Calculated properties

Calculations on tetragonal Sr-Pd-Sn compound Sr5Pd2Sn (I4/mcm) with r²SCAN yield a shear modulus of 14.8 GPa, a Young's modulus of 38.3 GPa, a Poisson's ratio ν of 0.30, a ρ_calc of 4.79 g/cc, a bulk modulus of 31.3 GPa and a universal anisotropy index A^U of 0.27.

Calculations on Tb2GeTaN5 (Cmc21) with r²SCAN (remark: 4f levels left out) yield a ΔE_hull of 0.0 meV per atom, a ρ_calc of 9.75 g/cc and a spin-orbit-corrected formation energy per atom of -1.313 eV per atom.

With r2SCAN+rVV10, we obtain for monoclinic SrGePN3 (P2_1) a theoretical band-gap energy of 1.2 eV.

Calculations on tetragonal yttrium zirconium nitride YZr2N3(101) (I4/mmm) (terminated by a half-occupied layer of N, with Zr, N and Y beneath) with r²SCAN yield a surface energy of 2.4 J m-2.

With r2SCAN+rVV10, we obtain for orthorhombic Sr-Rh-Pt compound Sr6RhPt (Amm2) a bulk modulus B_0 of 22 GPa.

With HLE16, we obtain for the (010) surface of CuBSe2 (Pna21) (11.0 Å film) a theoretical min. direct gap of 2.412 eV.

With r2SCAN shifted to the HSE06 gap, we obtain for monoclinic sodium lithium titanium sulfide NaLiTiS3 (P2_1/m) a theoretical excess of the optical onset over the energy gap of 0.16 eV, an E_onset (direct absorption, α = 10/μm) of 2.09 eV and an ideal solar cell efficiency for a 0.5 μm thick absorber with direct absorption only of 22.7 %.

With DFT-LDA, we obtain for Pd2CuSn (I4/mmm) (-3% biaxial strain in the (010) plane) a mean density of states in a window of roughly ±0.2 eV centred on E_F of 0.355 states/eV per atom and an average electron speed at the Fermi level of 8.706 10⁵ m/s.

With r²SCAN, we obtain for Sc4HfP5 (Immm) an absorptive part of the interband relative permittivity at 3 eV of 12 and an absorptive part of the interband relative permittivity at 5 eV of 9.6.

Calculations on C49 titanium disilicide (Cmcm) (+4.5% uniaxial deformation along [001]) with rMS-RPBEl yield a mean density of states in a window of roughly ±0.2 eV centred on E_F of 0.271 states/eV per atom, an elastic strain energy of 22.93 meV per atom and a σ (uniaxial, tension positive) of 11.19 GPa.

With r²SCAN, we obtain for monoclinic CaLaCuGaO5 (Cm) (remark: has imaginary modes) a most negative vibrational frequency of the lattice of -77 cm⁻¹, a largest phonon frequency in the Brillouin zone of 739 cm⁻¹ and a highest longitudinal-optic mode frequency at the Brillouin zone centre of 735 cm⁻¹.

With r²SCAN, we obtain for Hf on La's site next to Y on La's site in hexagonal La2O3 (P-3m1) a binding energy of the complex (Hf_La⁺ + Y_La⁰ → (Hf_La-Y_La)⁺, positive means attraction) of 0.17 eV.

Calculations on the NaTaO3 (001)/Ni (111) interface with r2SCAN+rVV10 (remark: this method failed a lab check: a work of adhesion's change between two substrates) yield a work of separation of 1.19 J m-2, a min(W_sep, 2γ_metal) of 1.19 J m-2 and a Young contact angle θ_Y of 121 degrees.

With r2SCAN+rVV10, we obtain for rhombohedral Ba-Pt-Cu compound Ba8Pt3Cu (R-3m) an unscreened free-carrier plasma energy ħω_p of 2.45 eV, a minimum Drude plasma frequency over polarization directions of 2.30 eV, a lowest-energy plasmon of 2.73 eV, a width of the transparency window above the plasmon of 0.00 eV, a localised surface plasmon Q factor (−ε_1/ε_2) for 633 nm light of 0.43 and a solar absorptance α_s (opaque) of 51 %.

With r²SCAN, we obtain for Cu2NpSb2O4Se2 (C2/m) a J_s of 0.19 T.

With r²SCAN, we obtain for zinc-blende GaAs (F-43m) an absolute ratio of negative- to positive-Grüneisen mode contributions to thermal expansion at 300 K, calculated with r²SCAN of 8 % and a direction-averaged CLTE at 300 K (full QHA with r2SCAN) of 6.6 10⁻⁶/K. Measurements on GaAs (F-43m) find a linear thermal expansion coefficient of 5.75 10⁻⁶/K (zincblende, 300 K).